DFT results

Q: What does PBEsol+DMFT give for NaMoCl6 in R-3 (+2% uniaxial strain along [0001])?
A: The electronic heat capacity coefficient is 52.784 mJ/(mol K²).

Task: estimate the PBEsol+DMFT result for MgZnMo2P4 in #164.
Answer: electronic heat capacity coefficient 2.992 mJ/(mol K²)

Task: estimate the PBEsol+DMFT result for Hf2TaFe4Ge4 in #71.
Answer: electronic heat capacity coefficient 53.35 mJ/(mol K²)

Task: estimate the PBEsol+DMFT result for antiperovskite Ti3AlC.
Answer: electronic heat capacity coefficient 7.580 mJ/(mol K²)

Q: What does PBEsol+DMFT give for Ru5Al3 in #187?
A: The electronic heat capacity coefficient is 14.720 mJ/(mol K²).

Task: estimate the PBEsol+DMFT result for PdIn2Br4Cl2 in #139.
Answer: electronic heat capacity coefficient 2.151 mJ/(mol K²)

Task: estimate the PBEsol+DMFT result for Ta4CoCuAl4 in #38.
Answer: electronic heat capacity coefficient 24.61 mJ/(mol K²)

Task: estimate the PBEsol+DMFT result for Co4Cu3 in I4/mmm (on the lattice of Co4Pt3).
Answer: electronic heat capacity coefficient 187.46 mJ/(mol K²)